PET-OMAD-S (machine-learned potential) run on rock-salt KBr in Fm-3m finished: unit cell volume = 280.9 Å³, number of formula units Z = 4
HSE run on Mo1 Ta2 in P4/nmm, no. 129 finished: cell volume = 102.9 Å³, number of formula units Z = 2
r²SCAN run on PdS (palladium monosulfide) in P4_2/mmc, no. 131 finished: unit-cell volume = 75.36 Å³, number of atoms in the cell = 4
PBE+U run on Al2 Ba1 O6 Zr1 in R32, no. 155 finished: volume of the unit cell (hexagonal axes) = 333.7 Å³, number of formula units Z = 3
LDA run on 2H-tungsten(IV) sulfide finished: volume of the unit cell (Z = 2) = 103.4 Å³
r2SCAN+rVV10 run on N1 Nd3 Se3 in Pnma, no. 62 finished: unit cell volume = 708.1 Å³, number of atoms in the cell = 28, volume per atom = 25.29 Å³
BEEF-vdW run on MgPb4SSe4 in I4/m finished: volume of the conventional unit cell = 570.8 Å³, number of formula units Z = 2
r2SCAN-L run on La3 O6 Sc1 in R3, no. 146 (remark: doubtful: the cell isn't fully relaxed) finished: cell volume (hexagonal axes) = 470.3 Å³, number of atoms in the cell = 30
MACE-MPA-0 (machine-learned potential) run on Co4 Pd1 in I4/mmm, no. 139 finished: volume of the unit cell = 119.1 Å³, number of atoms in the cell = 10, volume per atom = 11.91 Å³
r2SCAN+D3(BJ) run on Mg3 Se1 Te2 in P3m1, no. 156 finished: cell volume V = 367.3 Å³, number of atoms in the cell = 12, volume per atom = 30.61 Å³
GGA-PBE run on Si (elemental silicon) in Pm-3m, no. 221 finished: unit cell volume = 16.18 Å³, number of atoms in the cell = 1, volume per atom = 16.18 Å³
r²SCAN run on Ca5 Ga6 O14 in Cmc2_1, no. 36 finished: unit cell volume (Z = 4) = 1356 Å³
PET-OMat-S (machine-learned potential) run on Ge7 P16 Si1 in R-3, no. 148 finished: conventional cell volume (hexagonal axes) = 1295 Å³, number of formula units Z = 3
AM05 run on Ca12Al14O33 (dodecacalcium hepta-aluminate) in I-4, no. 82 finished: unit-cell volume (Z = 2) = 1723 Å³
MACE-MPA-0 (machine-learned potential) run on CuSe (cupric selenide) in P4_2/mmc, no. 131 finished: unit cell volume (4 atoms) = 84.72 Å³, volume per atom = 21.18 Å³
r²SCAN run on Cu2 La1 in P6/mmm, no. 191 finished: unit cell volume (3 atoms) = 61.85 Å³
SG4 run on Br4 Cl2 Cs1 Li1 Sn1 in C2, no. 5 finished: conventional cell volume (Z = 2) = 644.8 Å³
r2SCAN+rVV10 run on BN (boron nitride) in P-6m2, no. 187 finished: unit cell volume (4 atoms) = 34.97 Å³
r2SCAN+D3(BJ)-ATM run on C6H4Br2O2S in Pc, no. 7 finished: unit cell volume = 410.0 Å³, number of atoms in the cell = 30
revTPSS run on Ag3 Ga2 Pt5 in P-6m2, no. 187 finished: unit cell volume (Z = 2) = 334.8 Å³
GAM run on Al1 In1 N4 Sc2 in Pm, no. 6 finished: conventional cell volume (8 atoms) = 111.9 Å³
SevenNet-l3i5 (machine-learned potential) run on Co3 Fe2 Ni2 in Cm, no. 8 finished: unit cell volume = 156.9 Å³, number of formula units Z = 2, volume per atom = 11.21 Å³
rVV10 run on In1 S6 Sb2 Sc1 in R3m, no. 160 finished: conventional cell volume (hexagonal axes) = 715.4 Å³, number of formula units Z = 3
r²SCAN run on ZrCuP2 in P4/nmm finished: volume of the conventional unit cell (8 atoms) = 120.6 Å³
r²SCAN run on LiSCN (lithium sulfocyanate) in Pnma, no. 62 finished: conventional cell volume (16 atoms) = 241.3 Å³, volume per atom = 15.08 Å³
r2SCAN+D3 run on β-Ag8SnSe6 (remark: it relaxed far from the starting structure) finished: cell volume V (Z = 2) = 675.9 Å³
GGA-PBEsol run on Co2 Si3 in P-3m1, no. 164 finished: unit cell volume (5 atoms) = 58.08 Å³
r²SCAN run on WOs2B in Pnma finished: unit cell volume = 198.9 Å³, number of atoms in the cell = 16
PET-MAD-S 1.6 (machine-learned potential) run on Cd2SSe in R-3m finished: cell volume (hexagonal axes) = 258.3 Å³, number of formula units Z = 3, volume per atom = 21.53 Å³
MACE-MPA-0 (machine-learned potential) run on As2 Ga3 Sb1 in Immm, no. 71 finished: unit cell volume (Z = 2) = 247.4 Å³
GGA-PBE run on Ba1 Cr1 I4 in I4/mcm, no. 140 finished: cell volume = 1019 Å³, number of formula units Z = 4, volume per atom = 42.47 Å³
r2SCAN+rVV10 run on Cs1 In16 Ni18 Rb1 Sb4 in R3m, no. 160 finished: unit cell volume (hexagonal axes) = 2269 Å³, number of formula units Z = 3, volume per atom = 18.91 Å³